Calculated properties

Formula  Space group  Method  Result
TiGeO4  I-4m2, #119  r²SCAN  electrons per atom (filled shells, O 2p) 4.9; band centre from the valence band top (filled shells, O 2p) -2.52 eV
NiSO4  Pnma, #62  r2SCAN+U  electrons per atom (filled shells, Ni 3d) 8.2; band centre from the valence band top (filled shells, Ni 3d) -2.55 eV; electrons per atom (filled shells, S 3p) 1.2; band centre from the valence band top (filled shells, S 3p) -6.56 eV; electrons per atom (filled shells, O 2p) 4.9; band centre from the valence band top (filled shells, O 2p) -3.35 eV
Na3NpPu2Se6  C2/m, #12  r2SCAN+rVV10  electrons per atom (filled shells, Np 6d) 1.9; electrons per atom (filled shells, Np 5f) 4.2; band centre from the valence band top (filled shells, Np 5f) -0.62 eV; electrons per atom (filled shells, Pu 6d) 2.0; electrons per atom (filled shells, Pu 5f) 5.3; band centre from the valence band top (filled shells, Pu 5f) -1.01 eV
Cs2EuF6  P-3m1, #164  r²SCAN  electrons per atom (filled shells, F 2p) 5.5; band centre from the valence band top (filled shells, F 2p) -1.28 eV
Mg8Zn2Sn  C2/m  r²SCAN  electrons per atom (filled shells, Zn 3d) 10; band centre from the Fermi level (filled shells, Zn 3d) -7.60 eV; electrons per atom (filled shells, Sn 5s) 1.8; band centre from the Fermi level (filled shells, Sn 5s) -7.62 eV; electrons per atom (filled shells, Sn 5p) 4.3; band centre from the Fermi level (filled shells, Sn 5p) -2.81 eV
CoGaAl  Pnma, #62  r²SCAN  electrons per atom (filled shells, Al 3p) 2.0; band centre from the Fermi level (filled shells, Al 3p) -3.87 eV
BaSr2Ca  Pmm2  r²SCAN  electrons per atom (filled shells, Ba 5p) 6.0; band centre from the Fermi level (filled shells, Ba 5p) -14.64 eV
Zr4Cu3Au  Pmm2, #25  r²SCAN  electrons per atom (filled shells, Zr 4d) 3.2; band centre from the Fermi level (filled shells, Zr 4d) -1.78 eV; electrons per atom (filled shells, Cu 3d) 9.6; band centre from the Fermi level (filled shells, Cu 3d) -3.47 eV; electrons per atom (filled shells, Au 5d) 9.5; band centre from the Fermi level (filled shells, Au 5d) -5.70 eV